formula	symmetry	functional	remark	result
Na-Zn-Ga compound Na6ZnGa2	R-3m	PBEsol	doubtful	unit-cell volume (hexagonal axes) 705.5 Å³; number of formula units Z 3; volume per atom 26.13 Å³
ScHf2S4	Cmmm	PBEsol	-	unit cell volume 258.6 Å³; number of formula units Z 2